1. BiMnO3 (space group C2/c): HSE06 magnetic moment per formula unit 0.00 μB
2. V4Ru5Ge (space group #123): r²SCAN magnetic moment per formula unit 3.38 μB
3. LaYbYHfSe6 (space group #146): r²SCAN magnetic moment per formula unit 0.00 μB
4. Rb2LiTbCl6 (space group #225): r²SCAN (remark: 4f moments left out) magnetic moment per formula unit 0.00 μB
5. Bi3SbO8 (space group #2): HSE06 magnetic moment per formula unit 0.00 μB
6. PtReS3Se (space group #156): r2SCAN+rVV10 (remark: another spin order may be lower) magnetic moment per formula unit 0.90 μB
7. CsMn2F6 (space group #62): r2SCAN+U magnetic moment per formula unit 9.0 μB
8. BaGd2PtO5 (space group P4/mbm): r²SCAN magnetic moment per formula unit 0.00 μB
9. Sr2Ti2O5 (space group #123): r²SCAN magnetic moment per formula unit 0.00 μB
10. BaSrTiRuO6 (space group #216): AM05 (remark: another spin order may be lower) magnetic moment per formula unit 1.93 μB
11. Fe5Zn (space group #65): GGA-PBEsol magnetic moment per formula unit 11.11 μB
12. CsBeBr3 (space group #71): r2SCAN+rVV10 magnetic moment per formula unit 0.00 μB
13. L10 NiPd: GGA-PBEsol magnetic moment per formula unit 1.06 μB
14. ThFeSn (space group #216): r²SCAN magnetic moment per formula unit 0.00 μB
15. FeI4 (space group #65): rVV10 magnetic moment per formula unit 0.00 μB
16. AgIn2SbTe2 (space group #119): HSE06 magnetic moment per formula unit 0.00 μB
17. PbSi2O6 (space group #162): r2SCAN+rVV10 magnetic moment per formula unit 0.00 μB
18. CoNi7Al8 (space group #47): BLYP magnetic moment per formula unit 0.49 μB
19. CaGdAlO4 (space group #107): r²SCAN magnetic moment per formula unit 0.00 μB
20. Na2H(OH) (space group Pm): GGA-PBEsol magnetic moment per formula unit 0.00 μB
21. IrAsSe (space group #31): r2SCAN+rVV10 magnetic moment per formula unit 0.00 μB
22. ZrPtAu (space group P-4m2): r²SCAN magnetic moment per formula unit 0.00 μB
23. AgFeS2O8 (space group #12): GGA-PBEsol (remark: other calculations of this phase find no net moment) magnetic moment per formula unit 5.00 μB
24. Cs2Ga2Te3Se (space group Imm2): r²SCAN magnetic moment per formula unit 0.00 μB
25. Fe3Ni4As4 (space group #215): r²SCAN magnetic moment per formula unit 12.00 μB
26. La3FeAlS7 (space group #173): r²SCAN magnetic moment per formula unit 0.00 μB
27. La3Co (space group #63): r²SCAN magnetic moment per formula unit 0.43 μB
28. La2NiZn (space group #11): r2SCAN+rVV10 magnetic moment per formula unit 0.00 μB
29. CoNiIn6 (space group #123): r²SCAN (remark: another spin order may be lower) magnetic moment per formula unit 1.15 μB
30. H3B7O9 (space group #146): GGA-PBE magnetic moment per formula unit 0.00 μB
31. BiVSe4 (space group Cmmm): revPBE (remark: another spin order may be lower) magnetic moment per formula unit 0.67 μB
32. PtNi2 (space group #164): TPSS (remark: another spin order may be lower) magnetic moment per formula unit 1.66 μB